Calculated properties

[r²SCAN+rVV10 with HSE06 band edges] orthorhombic PdSe₂(001)/cubic GaSb(110): valence band discontinuity ΔEv (positive if higher in PdSe₂) = -0.19 eV
[r²SCAN+rVV10 with HSE06 band edges] hexagonal Na₃As(0001)/cubic Xe(111): valence band discontinuity ΔEv (positive if higher in Na₃As) = 5.26 eV, conduction band discontinuity ΔEc (positive if higher in Na₃As) = -0.991 eV
[r²SCAN+rVV10 with HSE06 band edges] cubic TlBr(110)/cubic Ge(110), coincidence cell 2: valence band discontinuity ΔEv (positive if higher in TlBr) = -1.58 eV, conduction band discontinuity ΔEc (positive if higher in TlBr) = -0.404 eV
[r²SCAN+rVV10 with HSE06 band edges] cotunnite-type BaH₂(100)/cubic KZnF₃(100): valence band discontinuity ΔEv (positive if higher in BaH₂) = 2.27 eV